Compound & Symmetry & Method & Lightness (L*) & CIELAB a* & Yellowness (b*) & C*_ab \\
\hline
Nb5CrRu4 & P4/mmm & DFT (r2SCAN) & 82 & 2 & 2 & 2 \\